DFT results

With r2SCAN, we obtain for Mo₉Se₁₁ [P6₃/m, #176] an energy above hull (E_hull) of 52 meV per atom, an E_coh per atom of 4.49 eV/atom, a DOS at E_F of 0.45 per eV per atom, a bare electronic specific heat coefficient γ of 21.0 mJ/(mol K²) and a theoretical density of 5.96 g/cm3.
With r2SCAN, we obtain for In3GaP4 [P-43m] a lattice vibrational entropy at 50 K of 29.6 J/(mol K), a lattice vibrational entropy at 100 K of 82.4 J/(mol K), a lattice vibrational entropy at 200 K of 174.4 J/(mol K), a lattice vibrational entropy at 298 K of 241.6 J/(mol K), a lattice vibrational entropy at 600 K of 373.6 J/(mol K) and a lattice vibrational entropy at 1000 K of 473.6 J/(mol K).
With r2SCAN, we obtain for Ag₆InSn [P6̄m2, #187] an energy above hull (E_hull) of 18 meV per atom, an E_coh per atom of 2.87 eV/atom, a DOS at E_F of 0.28 per eV per atom, a bare electronic specific heat coefficient γ of 5.28 mJ/(mol K²), a theoretical density of 9.83 g/cm3 and a ΔH_f (incl. SOC) of -0.012 eV/atom.
With r2SCAN+rVV10, we obtain for Fr2AuO2 [I4/mmm] an energy above hull (E_hull) of 6 meV per atom, a DOS at E_F of 0.40 per eV per atom, a bare electronic specific heat coefficient γ of 4.70 mJ/(mol K²), a theoretical density of 7.98 g/cm3 and a ΔH_f (incl. SOC) of -1.022 eV/atom.
Calculations on NdHO [P4/nmm, #129] with r2SCAN yield a Cv (T = 50 K) of 9.9 J/(mol K), a Cv (T = 100 K) of 22.5 J/(mol K), a Cv (T = 200 K) of 39.0 J/(mol K), a Cv (T = 298 K) of 49.2 J/(mol K), a Cv (T = 600 K) of 64.8 J/(mol K) and a Cv (T = 1000 K) of 70.8 J/(mol K).
Calculations on NiV₃O₈ [P1, #1] with r2SCAN+U yield a lattice vibrational entropy at 100 K of 40 J/(mol K), a lattice vibrational entropy at 200 K of 125 J/(mol K), a lattice vibrational entropy at 298 K of 203 J/(mol K), a lattice vibrational entropy at 600 K of 377 J/(mol K) and a lattice vibrational entropy at 1000 K of 521 J/(mol K).
In the lab, GdVO4 (zircon type, I41/amd) shows a heat capacity of 136.27 J/(mol K) (single crystal, 330 K, Nd-doped). With r2SCAN, we obtain for scheelite GdVO₄ a Cv (T = 50 K) of 17.4 J/(mol K), a Cv (T = 100 K) of 49.2 J/(mol K), a Cv (T = 200 K) of 90.0 J/(mol K), a Cv (T = 298 K) of 111.6 J/(mol K), a Cv (T = 600 K) of 136.8 J/(mol K) and a Cv (T = 1000 K) of 144.6 J/(mol K).
Calculations on ZnAlVO₄ [Imma, #74] with r2SCAN+U yield a lattice vibrational entropy at 50 K of 3.5 J/(mol K), a lattice vibrational entropy at 100 K of 18.2 J/(mol K), a lattice vibrational entropy at 200 K of 61.6 J/(mol K), a lattice vibrational entropy at 298 K of 105.0 J/(mol K), a lattice vibrational entropy at 600 K of 206.5 J/(mol K) and a lattice vibrational entropy at 1000 K of 290.5 J/(mol K).
Calculations on Cu₆CoO₈ [Fm3̄m, #225] with r2SCAN+U yield an energy above hull (E_hull) of 90 meV per atom, a DOS at E_F of 0.23 per eV per atom, a bare electronic specific heat coefficient γ of 8.1 mJ/(mol K²) and a theoretical density of 5.13 g/cm3.
Calculations on ordered Bi₂Te₁.₅Se₁.₅ [R3m, #160] with r2SCAN+rVV10 yield a lattice vibrational entropy at 50 K of 49.0 J/(mol K), a lattice vibrational entropy at 100 K of 112.0 J/(mol K), a lattice vibrational entropy at 200 K of 191.0 J/(mol K), a lattice vibrational entropy at 298 K of 239.5 J/(mol K), a lattice vibrational entropy at 600 K of 326.0 J/(mol K) and a lattice vibrational entropy at 1000 K of 389.5 J/(mol K).
Calculations on Y₃Pd₂Ge₃ [Cmcm, #63] with r2SCAN yield an energy above hull (E_hull) of 5 meV per atom, an E_coh per atom of 5.05 eV/atom, a DOS at E_F of 0.27 per eV per atom, a bare electronic specific heat coefficient γ of 5.12 mJ/(mol K²) and a theoretical density of 7.09 g/cm3.
With r2SCAN, we obtain for LaPd5 [P6/mmm] an energy above hull (E_hull) of 0.0 meV per atom, an E_coh per atom of 4.67 eV/atom, a DOS at E_F of 0.99 per eV per atom, a bare electronic specific heat coefficient γ of 13.98 mJ/(mol K²) and a theoretical density of 10.07 g/cm3.
With PBEsol+DMFT, we obtain for NbCr₃C₄ [Pm3̄m, #221] (-2% equibiaxial strain in (001)) a Sommerfeld constant of 31.800 mJ/(mol K²).
With r2SCAN, we obtain for MgAl2TeS6 [C2/c] a lattice vibrational entropy at 50 K of 25 J/(mol K), a lattice vibrational entropy at 100 K of 81 J/(mol K), a lattice vibrational entropy at 200 K of 189 J/(mol K), a lattice vibrational entropy at 298 K of 271 J/(mol K), a lattice vibrational entropy at 600 K of 433 J/(mol K) and a lattice vibrational entropy at 1000 K of 557 J/(mol K).
Calculations on TlF₃ [Pnma, #62] with r2SCAN yield a Cv (T = 50 K) of 21.2 J/(mol K), a Cv (T = 100 K) of 48.0 J/(mol K), a Cv (T = 200 K) of 77.2 J/(mol K), a Cv (T = 298 K) of 88.0 J/(mol K), a Cv (T = 600 K) of 96.4 J/(mol K) and a Cv (T = 1000 K) of 98.4 J/(mol K).
Calculations on Mo₂V₂C₃ [R3m, #160] with PBEsol+DMFT yield a Sommerfeld constant of 11.914 mJ/(mol K²).